DFT results

When Bi2InMnO6 in P1 is calculated with r2SCAN + spin-orbit coupling, the magnetocrystalline anisotropy constant is 0.91 MJ/m³, the E_MCA is 0.77 meV per magnetic atom, the anisotropy field Ba is 6.7 T, the κ (magnetic hardness) is 3.13, the upper bound on (BH)_max is 23 kJ/m³ and the magnetic polarization J (spin only) is 0.34 T.
We ran r2SCAN+U on CuNdO3 in Pnma and found that its bulk modulus K is 119 GPa.
We ran r²SCAN on the (101) surface plane of MgNbRu2 in P4/mmm (half a layer of Mg termination above Ru) and found that its surface formation energy is 2.4 J/m².
When stibnite (S3Sb2) is calculated with HSE06 + spin-orbit coupling, the undoped Seebeck coefficient at 900 K is -515 μV K⁻¹.
When γ-GeSe in P63mc is calculated with r2SCAN + spin-orbit coupling (remark: The undoped crystal's own electrons and holes change the coefficient by 10 μV/K or more up to 10¹⁹ per cm³ at 300 K, up to 10²⁰ at 600 K and up to 10²⁰ at 900 K, and the second set's often at heavier doping and lower temperature too. Those values, of which some even have their sign reversed, hang on the gap, and on giving electrons and holes the same relaxation time. r2SCAN usually makes a gap too narrow. HSE06 gives these bands a gap of 0.21 eV), the Sa (undoped, 300 K) is -188 μV K⁻¹, the Sa (undoped, 600 K) is -133 μV K⁻¹, the Sa (undoped, 900 K) is -115 μV K⁻¹ and the Seebeck coefficient along c at zero doping and T = 300 K is 17 μV K⁻¹.
When Sr2NI in R-3m is calculated with r2SCAN+rVV10, the bulk modulus K is 48 GPa.
When non-crystalline Al0.84Hf0.16O1.58 is calculated with r2SCAN with HSE06's shift (remark: a learned potential made the glass), the calculated Tauc band gap is 6.019 eV and the refractive index n at λ = 633 nm is 1.749.
When Lu2O7Ti2 in C2/m (evaluated at temperature T = 300 K) is calculated with r²SCAN, the κL is 5.8 W m⁻¹ K⁻¹, the phonon thermal conductivity of the isotopically pure crystal is 5.8 W m⁻¹ K⁻¹, the κph with boundary scattering for 100 nm grains is 3.7 W m⁻¹ K⁻¹, the lattice component of thermal diffusivity is 2.6 mm²/s, the CV/V is 2.22 MJ/(m³ K) and the heat-capacity-weighted anharmonic phonon linewidth as a percentage of frequency is 2.8.
We ran r2SCAN+rVV10 on Ga2MgTe4 in P-42m (evaluated at temperature T = 600 K) and found that its heat-carrier mean free path (median) is 26 nm, its median phonon group velocity (heat-carrying modes) is 1.6 km/s and its median phonon lifetime (heat-carrying modes) is 15 ps.
We ran r²SCAN on CaGe2Ir2 in I4/mmm and found that its N(EF) is 0.25 per eV per atom.
We ran r²SCAN on Hf4InC2Bi in P-6m2 and found that its bulk modulus K is 137 GPa.
We ran r²SCAN on SSc4Se3Te2 in C2 (+1% (010) biaxial strain) and found that its lowest zone-center optical phonon frequency (negative if imaginary) is 32.82 cm⁻¹, its average high-frequency dielectric constant is 9.258 and its static refractive index n(0) averaged over directions is 3.043.
When Rb4As2O7 in C2 is calculated with r²SCAN, the convex hull distance ΔE_hull is 0.0 meV/atom, the cohesive energy per atom is 4.01 eV per atom and the mass per unit volume is 4.05 g/cm³.
We ran r2SCAN+rVV10 on AlBaGaSe4 in P4/nbm (evaluated at temperature T = 600 K) and found that its frequency at 50% cumulative lattice thermal conductivity is 41 cm⁻¹ and its frequency at 90% cumulative lattice thermal conductivity is 132 cm⁻¹.
When BeCsSbSiTe2 in P2221 is calculated with HSE06+D3, the calculated minimum vertical gap between the valence and conduction bands is 1.13 eV and the mass per unit volume is 5.25 g/cm³.
We ran r²SCAN on Ba4CuN3 in P-6m2 and found that its mass per unit volume is 5.05 g/cm³, its E_compound − E_competing phases is 291 meV/atom, its cohesive energy per atom is 3.59 eV per atom and its density of states at the Fermi level is 0.44 per eV per atom.
When F on Se's site in AgCuGeSe3 in Cc (site 4a at 0.4 0.25 0.1, in the growth that favours it most) is calculated with r2SCAN with HSE06 band edges (remark: further charges may be stable), the formation energy for EF in the middle of the band gap is 0.78 eV.
We ran r2SCAN+U on Fe4O5 in P21 (gap: own, wavelength: 589, thickness: 30) and found that its calculated blueshift of the optical absorption onset from the electronic band gap is 0.41 eV, its calculated Kane parameter Ep for the transition across the lowest direct bandgap is 0.00 eV, its n at 589 nm is 2.60 and its birefringence at a wavelength of 589 nm is 0.283.
We ran r2SCAN+rVV10 with HSE06 band edges on L12 NbRh3(110) on a perovskite YScO3(100) substrate (remark: this method failed a lab check: a barrier's change between two metals on one substrate) and found that its barrier height ΦBn is 2.47 eV and its barrier height ΦBp is 3.83 eV.
When the ZnTe(001)–BaSi interface is calculated with r2SCAN with HSE06 band edges (remark: this method failed its lab check), the barrier height ΦBn is 0.63 eV and the barrier height ΦBp is 1.33 eV.
When amorphous Ge5Se55S40 is calculated with r2SCAN with HSE06's shift (remark: a learned potential made the glass), the refractive index n at λ = 1550 nm is 2.362.
We ran r²SCAN on Cs in Cmcm and found that its average QTAIM atomic volume of Cs is 124.5 Å³.
When a C substitutional on O in Ba3Nb2O18P4 in P-1 (2i site at (0.05, 0.19, 0.22), under the growth conditions most favorable for the defect) is calculated with r2SCAN with HSE06 band edges (remark: further charges may be stable), the formation energy for EF in the middle of the band gap is 3.49 eV.
When BaOTeZn in P63mc is calculated with r2SCAN+rVV10 shifted to the HSE06 gap, the direct absorption onset at α = 1 μm⁻¹ is 2.83 eV, the calculated absorption edge offset above Eg is 0.02 eV, the direct absorption onset at α = 10 μm⁻¹ is 3.31 eV, the α_dir(589 nm) is 0.00 per μm and the limiting efficiency of a 0.5-micrometre-thick solar cell based on the direct absorption spectrum is 6.6 %.